Simulation summary

DFT-HSE06 predicts that Ag2MgGeTe4 (space group No. 7) has a calculated bandgap of 1.27 eV.
r2SCAN with HSE06 band edges gives F on O's site in CaP4O11 (space group Cmce) (site 8f at 0 0.13 0.4) an emission FWHM at 300 K for hole capture in charge state -1 of 0.92 eV.
r2SCAN+rVV10 gives Ba2HgO2At2 (space group No. 12) a volume per atom of 29.9 A^3/atom.
r2SCAN with HSE06 band edges gives a H vacancy defect in K2MgH4 (space group No. 139) (site 4e at 0 0 0.15, in equilibrium with the phases into which the crystal would decompose) a formation energy with the Fermi level at midgap of 0.27 eV.
r2SCAN+rVV10 predicts that a neutral Br vacancy defect (site 2 of 2) in Ga2PbBr6 (space group No. 146) (36-atom cell) has a total magnetization of the cell of 1 μB and a largest on-site spin moment of 0.203 μB.
r2SCAN+rVV10 with HSE06 band edges gives a S vacancy defect in InSbS3 (space group No. 62) (site 4c at 0.0 0.25 0.88, in the growth that favours it most) (remark: further charges may be stable) a ΔE_f(q = +2) with the Fermi energy at the VBM of -1.33 eV, a ΔE_f(q = 0) with the Fermi energy at the VBM of 1.92 eV, a ΔE_f(q = -1) with the Fermi energy at the VBM of 4.26 eV and a ΔE_f(q = -2) with the Fermi energy at the VBM of 6.27 eV.
DFT-r2SCAN gives Pd5CuP (space group No. 123) a volume per atom of 14.6 A^3/atom.
DFT-r2SCAN predicts that PtSi64 (space group R-3m) has a G of 66.6 GPa, an E of 163 GPa, a Poisson's ratio of 0.22, a theoretical density of 2.54 g/cc, a bulk modulus B of 97.0 GPa and a universal anisotropy index A^U of 0.21.
r2SCAN+U predicts that MnMoO3(SeO3)·H2O (space group No. 2) has a volume per atom of 11.9 A^3/atom.
r2SCAN+rVV10 predicts that Rb2AuBi (space group No. 63) (elements: metals) has a formation energy of the most stable exchange antisite pair of 0.97 eV.
r2SCAN+U+rVV10 gives Tl2Ni(H2P2O7)2·2H2O (space group P-1) (at 300 K) a κ_L,a of 1.1 W m⁻¹ K⁻¹, a lattice thermal conductivity along the b axis of 0.85 W m⁻¹ K⁻¹ and a lattice thermal conductivity κ_l in the c direction of 1.0 W m⁻¹ K⁻¹.
DFT-r2SCAN predicts that SrMg2Ge2 (space group No. 139) has a Re ε_r at 633 nm wavelength of 6.2 and an ε″(633 nm) of 18.
r2SCAN+rVV10 gives Y2MnTe4 (space group No. 227) (at 300 K) a cubic-to-harmonic force ratio in percent at classical thermal displacements of 21, a 100 × τ_4ph⁻¹/τ_total⁻¹ for heat-carrying modes of 14 and an off-diagonal contribution to lattice thermal conductivity in percent of 5.
TPSS gives Ba2LaNbO6 (space group No. 12) (+1.5% shear strain between [010] and [100]) a calculated bandgap of 3.23 eV.
r2SCAN+rVV10 predicts that a film of orthorhombic ZrGe2 (010) on cubic CaSe (100) (remark: this method failed a lab check: work of separation) has an ideal work of separation of 0.883 J/m².
DFT-r2SCAN predicts that the (20-1) surface of Sc8C2N3 (space group C2/m) (ending in Sc4N2 over Sc4C2N) has a workfunction of 2.72 eV.
optB88-vdW predicts that InGa2AlSb4 (space group No. 111) has a lowest zone-centre optic mode frequency (negative when imaginary) of 29.70 cm-1.
r2SCAN + spin-orbit coupling gives p-type carriers in SrAl2S4 (space group No. 70) a Seebeck coefficient S at T = 600 K and doping concentration 1e+18 cm⁻³ of 691 μV/K, a Seebeck coefficient S at T = 600 K and doping concentration 1e+19 cm⁻³ of 493 μV/K, a Seebeck coefficient S at T = 600 K and doping concentration 1e+20 cm⁻³ of 296 μV/K and a Seebeck coefficient S at T = 600 K and doping concentration 1e+21 cm⁻³ of 106 μV/K.
r2SCAN with HSE06 band edges predicts that a Cd vacancy defect in CdZn4Se4S (space group No. 44) (in the growth that favours it most) (remark: further charges may be stable) has a formation energy with the Fermi level at midgap of 1.31 eV.
r2SCAN+rVV10 gives C13H18N4O3 (space group No. 15) a calculated bandgap of 3.34 eV.
DFT-r2SCAN predicts that ScPt2Zn3 (space group No. 191) has a G of 53.4 GPa, an E of 143 GPa, a Poisson's ratio of 0.34, a theoretical density of 10.8 g/cc, a bulk modulus B of 145 GPa and a universal anisotropy index A^U of 0.23.
DFT-r2SCAN predicts that the (123) surface of VIr2Al8 (space group Immm) (ending in VIr2Al8 over VIr2Al8) has a surface energy σ of 1.66 J/m².
DFT-PBEsol predicts that HfZrSi2As2 (space group P4mm) has a lowest zone-centre optic mode frequency (negative when imaginary) of 96.68 cm-1, a phonon-limited in-plane resistivity ρ_ab at 300 K of 12.68 uOhm cm, a ρ_c (phonon-limited, 300 K) of 63.48 uOhm cm, a total EPC strength λ of 0.396 and an electronic mean free path at T = 300 K of 9.683 nm.
DFT-r2SCAN predicts that the (100) facet of WO3 (space group No. 19) (W-terminated, with O beneath) has a surface energy σ of 0.86 J/m².